Simulation summary

Within DFT (PBEsol), CMo₂Si (P6̄m2, #187) is found to have a N(E) within ~0.2 eV of EF of 0.391 states/eV per atom, a mean magnitude of the group velocity on the Fermi surface of 4.322 10⁵ m/s, a Voigt–Reuss–Hill shear modulus of 160.8 GPa, an E_VRH of 403.6 GPa, a C11 of 425.0 GPa and a C12 of 174.6 GPa.

α′-Ag₃In was studied in r2SCAN meta-GGA, where its enthalpy of formation equals -0.04 eV per atom.

Within DFT (PBEsol), LuSi2NbO8 (I-4m2) (+3% biaxial strain in the (001) plane) (remark: doubtful) is found to have a strain-induced change in total energy of 20.69 meV atom⁻¹.

La₂Se₃ (dilanthanum triselenide) (P3̄m1, #164) was studied in DFT-LDA, where its theoretical electronic band gap equals 1.57 eV. In the lab, La2Se3 (I-43d) shows a band gap of 2.3 eV.

Within rev-vdW-DF2, the Co₂Cu(001) surface (P2/m, #10) (6.1 Å thick layer) is found to have a work function Φ of 5.13 eV.

double perovskite caesium silver antimony chloride was studied in HSE06 hybrid DFT, where its theoretical electronic band gap equals 2.29 eV.

Within optB88-vdW, TlGaSeTe (R3m) (+3.6% shear strain between [1-100] and [0001]) (remark: doubtful: it includes the strain energy of another functional's geometry) is found to have a strain-induced change in total energy of 2.098 meV atom⁻¹.

Within HSE06 hybrid DFT, ZrAuTl (F-43m) is found to have a theoretical electronic band gap of 0.53 eV.

Within r2SCAN meta-GGA, As₂PU₃ (P3̄m1, #164) (remark: the crystal is unstable) is found to have a negative of the reaction energy with ice of 1.94 eV per molecule.

Within r2SCAN meta-GGA, WNiP (P4/nmm) is found to have a calculated density of 12.29 g/cm^3, an energy relative to the most stable decomposition products of 135 meV atom⁻¹, an atomization energy per atom of 5.60 eV per atom and a density of states at the Fermi level of 0.66 per eV per atom.

CoF₆Li (R3̄, #148) was studied in r2SCAN+U, where its cell volume per atom equals 11.0 Å^3/atom.

Within r2SCAN+rVV10, BLiO₄Si (R3̄, #148) is found to have a magnetic moment per atom of 0.00 Bohr magnetons per atom.